DFT results

RPBE predicts that wolframite-type scandium niobate (P2/c) has a unit-cell volume of 145.9 Å³, a number of atoms in the cell of 12 and a volume per atom of 12.16 Å³.
DFT-PBE predicts that Bi2O2Te (I4/mmm) has a volume of the unit cell (10 atoms) of 212.0 Å³ and a volume per atom of 21.20 Å³.
DFT-PBE predicts that Ge2Si (I4/mmm) has a volume of the conventional unit cell of 112.1 Å³ and a number of formula units Z of 2.
DFT-r2SCAN predicts that Mn3Os (Cmcm) has a volume of the conventional unit cell of 220.0 Å³, a number of atoms in the cell of 16 and a volume per atom of 13.75 Å³.